Q: What does r2SCAN+rVV10 give for LiBaBr3 (I4/mcm)?
A: The net magnetic moment μ is 0.0 μ_B/atom.

Task: estimate the r2SCAN+U result for NiCoMn2O6 (R3).
Answer: net magnetic moment μ 0.1 μ_B/atom

Task: estimate the r2SCAN+rVV10 result for alpha-ThCl4.
Answer: net magnetic moment μ 0.0 μ_B/atom

Task: estimate the DFT (LDA) result for NbV2Co3 (R3m).
Answer: net magnetic moment μ 0.0 μ_B/atom

Q: What does DFT-PBE give for Sr4Bi3 (I-43d)?
A: The net magnetic moment μ is 0.0 μ_B/atom.

Q: What does DFT (r2SCAN) give for CsIO3 (Pmn21)?
A: The net magnetic moment μ is 0.0 μ_B/atom.

Q: What does DFT (r2SCAN) give for GdLuPb (P63/mmc)?
A: The net magnetic moment μ is 2.9 μ_B/atom.

Q: What does r2SCAN+D4 give for (SCl3)(AsF6) (P63)?
A: The net magnetic moment μ is 0.0 μ_B/atom.